Computed values

With PBEsol, we obtain for CGeSi4 in #44 a unit cell volume (Z = 2) of 201.0 Å³. With r2SCAN, we obtain for Mg2HgZnTe3S in Cm a conventional cell volume (16 atoms) of 479.2 Å³ and a volume per atom of 29.95 Å³. With MACE-MPA-0 (machine-learned potential), we obtain for Sr2ZrTiO6 in Fm-3m a volume of the conventional unit cell of 538.5 Å³ and a number of formula units Z of 4. Calculations on fluorite-type SrCl2 in #225 with PBEsol yield a cell volume V of 329.4 Å³, a number of atoms in the cell of 12 and a volume per atom of 27.45 Å³. Calculations on Sc2Ru2In in #71 with r2SCAN yield a conventional cell volume (Z = 2) of 187.7 Å³. With LDA, we obtain for 4H-SiC in #186 a unit-cell volume of 81.09 Å³ and a number of formula units Z of 4. With r2SCAN, we obtain for Ba3Au in #123 a cell volume (4 atoms) of 189.4 Å³. With r2SCAN, we obtain for chalcopyrite AgInTe2 a unit cell volume of 545.6 Å³ and a number of atoms in the cell of 16. With r2SCAN, we obtain for Ni3IrH in #221 a unit cell volume (Z = 1) of 47.90 Å³. With vdW-DF3-opt2, we obtain for SrAl2GaSi in #107 a volume of the conventional unit cell (Z = 2) of 204.8 Å³ and a volume per atom of 20.48 Å³. With r2SCAN+U, we obtain for Co2P2O7 in #14 a unit-cell volume (Z = 2) of 236.9 Å³ and a volume per atom of 10.77 Å³. With r2SCAN, we obtain for Au4CdP12 in #14 a unit cell volume (Z = 2) of 663.7 Å³.